Computed values

r2SCAN gives NaHgSbS4 (I-4) a calculated E_gap of 2.01 eV.